Calculations on amorphous GeSbSe (atomic ratio Ge:Sb:Se = 20:27:53) with r2SCAN+rVV10 (remark: a learned potential made the glass) yield a ρ of 4.98 g cm⁻³.
Calculations on a Hg<sub>x</sub>Mg<sub>1−x</sub>Te (x = 0.3125)/Cd<sub>x</sub>Mg<sub>1−x</sub>Te (x = 0.4375) heterostructure, strained to CdTe (001) with HSE06 + spin-orbit coupling yield a conduction-band edge of the second layer above that of the first layer of 0.439 eV, a valence-band edge of the first layer above that of the second layer of 0.132 eV, a theoretical E<sub>g</sub>(first layer) of 1.57 eV and a theoretical E<sub>g</sub>(second layer) of 2.14 eV.
With r²SCAN, we obtain for Sc<sub>4</sub>PdAgZn<sub>2</sub> (#166) a V<sub>zz</sub>(Pd) of 1.51 ×10²¹ V/m², an electric field gradient asymmetry η at the palladium nucleus of 0.00, a Pd NQCC (absolute value) of 24.0 MHz, a highest ν<sub>NQR</sub>(Pd) of 7.21 MHz, a V<sub>zz</sub>(Ag) of -1.11 ×10²¹ V/m² and an electric field gradient asymmetry η at the silver nucleus of 0.00.
With mBEEF, we obtain for CrNi<sub>6</sub>Sn (#123) a magnetization M of 0.47 Bohr magnetons per atom.
With r²SCAN, we obtain for CrNi<sub>14</sub>Si (#123) a V<sub>zz</sub>(Cr) of -0.44 ×10²¹ V/m², an electric field gradient asymmetry η at the chromium nucleus of 0.00, a Cr NQCC (absolute value) of 1.61 MHz, a highest ν<sub>NQR</sub>(Cr) of 0.806 MHz, a V<sub>zz</sub>(Si) of -0.21 ×10²¹ V/m² and an electric field gradient asymmetry η at the silicon nucleus of 0.00.
Calculations on TiTaC2 (P4/mmm) (at 300 K) with r²SCAN yield a median heat-carrier MFP of 120 nm, a κ-weighted median phonon speed of 3.5 km s⁻¹ and a median lifetime of heat-carrying phonons of 35 ps.
With r2SCAN+rVV10, we obtain for the (01-18) rhombohedral antimony(III) telluride surface (Te termination above Sb) a surface formation energy of 0.33 J/m².
With r²SCAN, we obtain for Li<sub>2</sub>AgZnF<sub>8</sub> (#65) an Ag 4d partial density of states at the Fermi level per eV per Ag atom of 0.58, a Zn 3d partial density of states at the Fermi level per eV per Zn atom of 0.60 and a F 2p partial density of states at the Fermi level per eV per F atom of 0.26.
With r2SCAN with HSE06 band edges, we obtain for a-Al<sub>2</sub>O<sub>3</sub> with a Mo<sub>3</sub>Ru overlayer (remark: a learned potential made the glass; doubtful) a barrier height Φ<sub>Bp</sub> of 4.271 eV.
With r²SCAN, we obtain for Rb<sub>2</sub>ScSi<sub>4</sub>O<sub>10</sub>F (#87) a V<sub>zz</sub>(Rb) of 1.51 ×10²¹ V/m², an electric field gradient asymmetry η at the rubidium nucleus of 0.88, a Rb NQCC (absolute value) of 4.88 MHz, a highest ν<sub>NQR</sub>(Rb) of 2.74 MHz, a V<sub>zz</sub>(Sc) of 3.70 ×10²¹ V/m² and an electric field gradient asymmetry η at the scandium nucleus of 0.00.
Calculations on ZrRh<sub>2</sub>Au (#123) (in the unit cell of ZrRh<sub>2</sub>Cu) with r²SCAN yield an average distance from each atom to its closest neighbor of 2.718 Å and a ⟨d<sub>NN</sub>⟩ (Au site, 12-fold coordination) of 2.757 Å.
With r²SCAN, we obtain for rosenhahnite (Ca<sub>3</sub>Si<sub>3</sub>O<sub>8</sub>(OH)<sub>2</sub>) a formation energy per atom of -2.91 eV atom⁻¹.
With r²SCAN, we obtain for PdZr<sub>2</sub>S<sub>4</sub> (#8) an average QTAIM charge of Pd of 0.09 e, an average QTAIM charge of Zr of 2.11 e and an average QTAIM charge of S of -1.08 e.
Calculations on antisite Nb on the In sublattice in indium niobate (InNbO<sub>4</sub>) (#12) with r2SCAN with HSE06 band edges yield a zero-phonon line energy E<sub>ZPL</sub> for capture of a hole by the defect with charge +1 of 3.66 eV, an E<sub>rel</sub> (h⁺ capture at q = +1) of 0.61 eV, an average phonon energy for hole capture in charge state +1 of 84 meV, a Huang–Rhys factor (lower bound) for hole capture in the +1 charge state of 7.2, a classical barrier for nonradiative hole capture in charge state +1 of 3.85 eV and a vertical emission energy for radiative hole capture by the +1 state of 3.05 eV.
With HSE, we obtain for ordered Ge<sub>0.125</sub>Si<sub>0.875</sub> (#215) (temperature: 300) a κ<sub>L</sub> along the highest-κ<sub>L</sub> direction (BTE, HSE06, 300 K) of 70.88 W m-1 K-1, a directionally averaged lattice thermal conductivity κ<sub>L</sub> of the isotopically pure crystal at 300 K from the HSE06 phonon BTE of 78.97 W m-1 K-1, a four-phonon scattering fraction for heat-carrying phonons at 300 K (BTE, HSE06) of 5.0 %, a phonon mean free path at 50% cumulative lattice thermal conductivity at 300 K (BTE, HSE06) of 362.6 nm, an aa component of the lattice thermal conductivity tensor at 300 K (phonon Boltzmann equation, DFT-HSE06) of 70.88 W m-1 K-1 and a κ<sub>lat</sub> along the b axis at 300 K from the phonon Boltzmann equation in HSE06 of 70.88 W m-1 K-1.
Calculations on cation-ordered orthorhombic zinc titanium nitride with r²SCAN yield a refractive index n<sub>a</sub> (E ∥ a) of 2.685, a n (E ∥ b) of 2.652 and a refractive index n<sub>c</sub> (E ∥ c) of 2.743.
Calculations on MgPb<sub>2</sub>S<sub>2</sub>Se (#139) with PET-OMAD-S (machine-learned potential) yield a wavenumber of the lowest-lying optical phonon at the Brillouin zone centre (negative if imaginary) of 33.20 1/cm.
Calculations on C<sub>18</sub>H<sub>15</sub>Cl<sub>3</sub>PSb (#2) with r2SCAN+rVV10 yield a C–H nearest-neighbor distance of 1.08 Å, a shortest C–C bond length of 1.39 Å, a C–P nearest-neighbor distance of 1.80 Å, a Sb–Cl nearest-neighbor distance of 2.39 Å and a H–Cl nearest-neighbor distance of 2.61 Å.
Calculations on HfMoGe (#62) ((100)-plane biaxial strain: +4.5%) with HISS yield a theoretical E<sub>g</sub> of 0.00 eV.
With r2SCAN+rVV10, we obtain for the (130) PoSe<sub>3</sub> surface (#63) a surface formation energy of 0.29 J/m².
With r2SCAN+rVV10 with HSE06 band edges, we obtain for Cu-site Mg in CuInGeSe<sub>4</sub> (#82) a zero-phonon line energy E<sub>ZPL</sub> for capture of a hole by the defect with charge -1 of 1.29 eV, an E<sub>rel</sub> (h⁺ capture at q = -1) of 0.48 eV, an average phonon energy for hole capture in charge state -1 of 14 meV, a Huang–Rhys factor (lower bound) for hole capture in the -1 charge state of 34.9, a classical barrier for nonradiative hole capture in charge state -1 of 0.34 eV and a vertical emission energy for radiative hole capture by the -1 state of 0.81 eV.
With r2SCAN+U+rVV10 shifted to the HSE06 gap, we obtain for CrIrI6 (C2) a principal index of refraction at λ = 589 nm with vibration direction 29° from c of 2.69, an index of refraction for b-polarized light (589 nm) of 3.20 and a n(589 nm) at 11° from the a axis of 3.26.
With r2SCAN+rVV10, we obtain for ordered SrTe<sub>0.5</sub>Se<sub>0.5</sub> (#166) (T = 600 K) an a-axis lattice thermal conductivity of 3.4 W m-1 K-1, a lattice contribution to the b-axis thermal conductivity of 3.4 W m-1 K-1 and a LTC along the c-axis of 3.9 W m-1 K-1.
With r2SCAN+rVV10, we obtain for P63/mmc AuSn(10-11) on F-43m YNiBi(110) (remark: this method failed a lab check: work of separation) a work per unit area to separate the interface into two free surfaces of 1.75 J/m².
Calculations on luzonite-type Ga<sub>0.75</sub>Al<sub>0.25</sub>As with r²SCAN yield a rate of change of the band gap with pressure of 101 meV/GPa, a theoretical dE_g/d ln V of -7.41 eV, a theoretical logarithmic volume derivative of the minimum direct bandgap of -7.41 eV and a bulk modulus under hydrostatic loading of 73.2 GPa. When Ga0.75Al0.25As (alloy, F-43m) is measured, the pressure slope of the gap is 122 meV/GPa (linear coefficient of quadratic fit, photoluminescence).
With r²SCAN, we obtain for Sr<sub>3</sub>Ni<sub>4</sub>Ga<sub>2</sub> (#12) a bulk resistivity times mean free path along the axis where the product is largest of 55.8 ×10⁻¹⁶ Ω m².
Calculations on Lu2ZrN3 (P-3m1) (on the lattice of Y2ZrN3) with r²SCAN yield an average distance from each atom to its closest neighbor of 2.371 Å and a ⟨d<sub>NN</sub>⟩ (Lu site, 6-fold coordination) of 2.408 Å.
Calculations on YZrB<sub>4</sub> (#191) with r²SCAN yield a L* of 71, an a* coordinate in CIELAB color space of -4, a CIELAB b* (+ yellow, − blue) of -2 and a colour coordinate C* (CIELAB) of 5.
With r2SCAN + spin-orbit coupling, we obtain for ordered Zr<sub>0.75</sub>Ti<sub>0.25</sub>Fe<sub>2</sub> (#160) a MCA constant of 0.033 MJ/m³, a magnetic anisotropy energy (MAE) of 0.0040 meV per magnetic atom and a spin magnetization of 0.94 T.
With r²SCAN, we obtain for ScCrP (#189) a theoretical E<sub>g</sub> of 0.00 eV.
With r2SCAN + spin-orbit coupling, we obtain for electron transport in ZnGa<sub>2</sub>SeS<sub>3</sub> (#1) a thermopower at 300 K for a doping level of 1e+18 cm⁻³ of -306 uV/K, a thermopower at 300 K for a doping level of 1e+19 cm⁻³ of -130 uV/K and a thermopower at 300 K for a doping level of 1e+20 cm⁻³ of -36 uV/K.
Calculations on ZrTiMo (#74) with r²SCAN yield a modulus of rigidity of 37 GPa and a Young's modulus of 101 GPa.